Computed values

r2SCAN+rVV10 run on As2Te2Se in R-3m finished: volumetric mass density = 6.03 g/cm³, energy relative to competing phases = 2 meV/atom, E_coh per atom = 2.82 eV atom⁻¹
r2SCAN+rVV10 run on Zn₂Cd₉Hg₉Te₄S₁₆ in No. 81 finished: volumetric mass density = 6.30 g/cm³, energy relative to competing phases = 36 meV/atom, E_coh per atom = 2.54 eV atom⁻¹
r²SCAN run on NaO in P-62m finished: volumetric mass density = 2.668 g/cm³, average nearest-neighbour interatomic distance = 1.933 Å, a = 6.156 Å, lattice parameter c = 4.435 Å, mean distance between the sodium site and the 6 closest atoms = 2.366 Å [measured: density 2.6 g/cm³ (hexagonal), a = 6.22, c = 4.47 Å (hexagonal)]
r²SCAN run on PbSi₈C in No. 160 finished: volumetric mass density = 3.733 g/cm³, average nearest-neighbour interatomic distance = 2.260 Å, a = 3.800 Å, lattice parameter c = 47.37 Å, mean distance between the lead site and the 4 closest atoms = 2.566 Å
GGA-PBEsol run on VZr₃P₄ in No. 156 finished: volumetric mass density = 5.513 g/cm³, average nearest-neighbour interatomic distance = 2.513 Å, a = 3.601 Å, lattice parameter c = 12.03 Å, mean distance between the zirconium site and the 6 closest atoms = 2.614 Å
r²SCAN run on ZrNaSe₂ in No. 141 finished: volumetric mass density = 5.21 g/cm³, energy relative to competing phases = 122 meV/atom, E_coh per atom = 4.38 eV atom⁻¹, electronic DOS g(E_F) = 0.46 per eV per atom
r²SCAN run on HfTiO in P3m1 finished: volumetric mass density = 9.747 g/cm³, average nearest-neighbour interatomic distance = 2.214 Å, a = 3.091 Å, lattice parameter c = 4.989 Å, mean distance between the titanium site and the 3 closest atoms = 2.184 Å
r²SCAN run on Co₂Si in No. 225 finished: volumetric mass density = 6.799 g/cm³, average nearest-neighbour interatomic distance = 2.262 Å, a = 5.224 Å, mean distance between the cobalt site and the 10 closest atoms = 2.472 Å [measured: Co2Si (Pnma): density 7.46 g/cm³ (X-ray)]
r²SCAN run on AlGaSb₂ in No. 25 finished: volumetric mass density = 4.845 g/cm³, average nearest-neighbour interatomic distance = 2.661 Å, a = 4.357 Å, unit-cell parameter b = 13.07 Å, lattice parameter c = 6.143 Å, mean distance between the antimony site and the 4 closest atoms = 2.665 Å
r²SCAN run on Sc8TiN6 in R-3 finished: volumetric mass density = 3.94 g/cm³, energy relative to competing phases = 50 meV/atom, E_coh per atom = 6.09 eV atom⁻¹, electronic DOS g(E_F) = 0.36 per eV per atom
r²SCAN run on Ba24Sc23SbO60 in Pm finished: volumetric mass density = 5.31 g/cm³, energy relative to competing phases = 28 meV/atom, E_coh per atom = 6.28 eV atom⁻¹
r2SCAN+rVV10 run on TaAlHfSiOx glass (Ta:Al:Hf:Si = 44:36:13:7) (remark: a learned potential made the glass) finished: specific mass = 6.11 g/cm³
r2SCAN+rVV10 run on HfSc₄N₄ in No. 166 finished: volumetric mass density = 5.95 g/cm³, energy relative to competing phases = 46 meV/atom, E_coh per atom = 6.72 eV atom⁻¹, electronic DOS g(E_F) = 0.36 per eV per atom
r2SCAN+rVV10 run on AuRa₂As in No. 225 finished: volumetric mass density = 8.98 g/cm³, E_coh per atom = 3.57 eV atom⁻¹
r²SCAN run on ZnCo₅B₂ in No. 140 finished: volumetric mass density = 8.22 g/cm³, energy relative to competing phases = 132 meV/atom, E_coh per atom = 4.71 eV atom⁻¹, electronic DOS g(E_F) = 0.85 per eV per atom
r2SCAN+rVV10 run on Ge–Sb–Te glass (12 at.% Ge, 48 at.% Sb and 40 at.% Te) (remark: a learned potential made the glass) finished: specific mass = 5.89 g/cm³
r²SCAN run on SnHfN₂ in No. 160 finished: volumetric mass density = 8.38 g/cm³, energy relative to competing phases = 315 meV/atom, E_coh per atom = 5.58 eV atom⁻¹
r²SCAN run on VCuAgO₄ in No. 62 finished: volumetric mass density = 5.70 g/cm³, energy relative to competing phases = 12 meV/atom, E_coh per atom = 4.77 eV atom⁻¹
r²SCAN run on NbVHf₂N₄ in No. 156 finished: volumetric mass density = 10.87 g/cm³, average nearest-neighbour interatomic distance = 2.183 Å, a = 3.019 Å, lattice parameter c = 10.78 Å, mean distance between the vanadium site and the 6 closest atoms = 2.145 Å
r²SCAN run on TlZnCe in No. 194 finished: volumetric mass density = 9.02 g/cm³
r²SCAN run on BeNaP in No. 129 finished: volumetric mass density = 2.229 g/cm³, average nearest-neighbour interatomic distance = 2.463 Å, a = 3.759 Å, lattice parameter c = 6.643 Å, mean distance between the phosphorus site and the 4 closest atoms = 2.260 Å
r²SCAN run on Mn₃B₄ in No. 71 finished: volumetric mass density = 6.05 g/cm³, energy relative to competing phases = 17 meV/atom, E_coh per atom = 5.30 eV atom⁻¹, electronic DOS g(E_F) = 0.26 per eV per atom [measured: density 5.99 g/cm³ (Ta3B4 type, X-ray density, X-ray diffraction)]
r2SCAN+rVV10 run on AlSiBaOx glass (Al:Si:Ba = 47:35:18) (remark: a learned potential made the glass) finished: gravimetric density = 3.235 g/cm³, Young's modulus = 73.0 GPa, avg. CN of cations = 4.75, mean bond length = 2.044 Å, ΔE_form = -3.17 eV atom⁻¹
r2SCAN+rVV10 run on Ga₂CaI₆ in No. 146 finished: volumetric mass density = 4.37 g/cm³, E_coh per atom = 2.85 eV atom⁻¹
r2SCAN+rVV10 run on GeS in No. 36 finished: volumetric mass density = 4.06 g/cm³, energy relative to competing phases = 29 meV/atom, E_coh per atom = 3.84 eV atom⁻¹ [measured: GeS (Pnma): cohesive energy 715 kJ/mol (heats of formation); GeS (amorphous): density 3.31 g/cm³ (freshly precipitated powder)]
r2SCAN+rVV10 run on Si-B-Al-O-N glass (cation ratio Si:B:Al = 42:37:21, N/(N+O) = 0.47) (remark: a learned potential made the glass) finished: gravimetric density = 2.550 g/cm³, Young's modulus = 126.412 GPa, avg. CN of cations = 3.663, mean bond length = 1.643 Å, ΔE_form = -1.917 eV atom⁻¹
r2SCAN+rVV10 run on Si-Al-O-N glass (cation ratio Si:Al = 75:25, N/(N+O) = 0.47) (remark: a learned potential made the glass) finished: specific mass = 2.83 g/cm³
r²SCAN run on Mg2PtO4 in P4122 finished: volumetric mass density = 6.60 g/cm³, energy relative to competing phases = -30 meV/atom, E_coh per atom = 4.94 eV atom⁻¹
SCAN run on NbRuSr₂O₆ in No. 98 finished: volumetric mass density = 6.16 g/cm³, electronic DOS g(E_F) = 0.13 per eV per atom
optB86b-vdW run on GaSI in No. 29 finished: volumetric mass density = 4.18 g/cm³, energy relative to competing phases = -11 meV/atom [measured: GaSI (phase not stated): density 3.74 g/cm³]
r2SCAN+rVV10 run on VAg₃O₄ in No. 121 finished: volumetric mass density = 6.11 g/cm³, energy relative to competing phases = 46 meV/atom, E_coh per atom = 4.46 eV atom⁻¹
r2SCAN+rVV10 run on hafnium yttrium magnesium oxide glass (Y/(Hf+Y+Mg) = 0.11, Mg/(Hf+Y+Mg) = 0.09) (remark: a learned potential made the glass) finished: specific mass = 8.51 g/cm³